DFT results

| Crystal | Space group | Method | Result | experiment |
|---|---|---|---|---|
| YbFe4Al8 | I4/mmm | r2SCAN meta-GGA | hull distance 0.0 meV per atom; cohesion energy 4.15 eV atom⁻¹; density of states at the Fermi level 0.54 per eV per atom; γ_band 16.5 mJ/(mol K²); mass per unit volume 5.37 g/cm³; heat of formation with spin-orbit effects included -0.357 eV atom⁻¹ | - |
| Ca2Ni | Cmcm | r2SCAN meta-GGA | hull distance 39 meV per atom; cohesion energy 2.99 eV atom⁻¹; density of states at the Fermi level 0.60 per eV per atom; γ_band 4.23 mJ/(mol K²); mass per unit volume 2.71 g/cm³ | - |
| KOs2O6 | Fd-3m | r2SCAN meta-GGA | hull distance 20 meV per atom; cohesion energy 5.11 eV atom⁻¹; density of states at the Fermi level 0.25 per eV per atom; γ_band 5.31 mJ/(mol K²); mass per unit volume 6.67 g/cm³; heat of formation with spin-orbit effects included -1.324 eV atom⁻¹ | Sommerfeld coefficient 71.01 mJ/(mol K²) (β-pyrochlore, approximate) |
| CaInAl | Pnma | r2SCAN meta-GGA | hull distance 51 meV per atom; cohesion energy 3.12 eV atom⁻¹; density of states at the Fermi level 0.30 per eV per atom; γ_band 2.10 mJ/(mol K²); mass per unit volume 4.07 g/cm³ | - |
| Hf2TaTe6 | C2/m | r2SCAN+rVV10 | hull distance 45 meV per atom; cohesion energy 4.83 eV atom⁻¹; density of states at the Fermi level 0.38 per eV per atom; γ_band 8.01 mJ/(mol K²); mass per unit volume 7.98 g/cm³; heat of formation with spin-orbit effects included -0.749 eV atom⁻¹ | - |
| YRh4B | P6/mmm | r2SCAN meta-GGA | hull distance 119 meV per atom; cohesion energy 5.92 eV atom⁻¹; density of states at the Fermi level 0.84 per eV per atom; γ_band 11.88 mJ/(mol K²); mass per unit volume 9.44 g/cm³ | - |
| TaMoCo6 | Pmm2 | r2SCAN meta-GGA | hull distance 86 meV per atom; cohesion energy 5.22 eV atom⁻¹; density of states at the Fermi level 0.54 per eV per atom; γ_band 10.16 mJ/(mol K²); mass per unit volume 10.82 g/cm³; heat of formation with spin-orbit effects included 0.024 eV atom⁻¹ | - |
| BaAl2 | Imma | r2SCAN meta-GGA | hull distance 8 meV per atom; cohesion energy 3.36 eV atom⁻¹; density of states at the Fermi level 0.11 per eV per atom; γ_band 0.78 mJ/(mol K²); mass per unit volume 3.89 g/cm³ | - |
| La8P3Se4S | R-3m | r2SCAN+rVV10 | hull distance 0.0 meV per atom; cohesion energy 5.84 eV atom⁻¹; density of states at the Fermi level 0.35 per eV per atom; γ_band 13.1 mJ/(mol K²); mass per unit volume 5.84 g/cm³ | - |
| Rh2Sn3 | P63/mmc | r2SCAN meta-GGA | hull distance 44 meV per atom; cohesion energy 4.53 eV atom⁻¹; density of states at the Fermi level 0.33 per eV per atom; γ_band 3.85 mJ/(mol K²); mass per unit volume 9.14 g/cm³; heat of formation with spin-orbit effects included -0.395 eV atom⁻¹ | - |
| Sr3Cu2FeO9 | P-3m1 | r2SCAN meta-GGA | hull distance 73 meV per atom; cohesion energy 4.69 eV atom⁻¹; density of states at the Fermi level 0.44 per eV per atom; γ_band 15.6 mJ/(mol K²); mass per unit volume 5.80 g/cm³ | - |
| Y3ScRh4 | P4/mmm | r2SCAN meta-GGA | hull distance 21 meV per atom; cohesion energy 5.67 eV atom⁻¹; density of states at the Fermi level 0.38 per eV per atom; γ_band 7.12 mJ/(mol K²); mass per unit volume 7.87 g/cm³ | - |
| Y4Au10Cd3 | Cmce | r2SCAN meta-GGA | hull distance 0.0 meV per atom; cohesion energy 3.91 eV atom⁻¹; density of states at the Fermi level 0.43 per eV per atom; γ_band 17.2 mJ/(mol K²); mass per unit volume 12.7 g/cm³; heat of formation with spin-orbit effects included -0.750 eV atom⁻¹ | - |
| CdZnAsBr | R3m | r2SCAN+rVV10 | hull distance 61 meV per atom; cohesion energy 2.34 eV atom⁻¹; density of states at the Fermi level 0.015 per eV per atom; γ_band 0.12 mJ/(mol K²); mass per unit volume 5.12 g/cm³ | - |
| Ca3Y3Pd4 | Amm2 | r2SCAN meta-GGA | hull distance 48 meV per atom; cohesion energy 4.18 eV atom⁻¹; density of states at the Fermi level 0.68 per eV per atom; γ_band 15.9 mJ/(mol K²); mass per unit volume 5.49 g/cm³ | - |
| NbRu2Cu | P4/mmm | r2SCAN meta-GGA | hull distance 87 meV per atom; cohesion energy 5.84 eV atom⁻¹; density of states at the Fermi level 0.86 per eV per atom; γ_band 8.12 mJ/(mol K²); mass per unit volume 10.61 g/cm³ | - |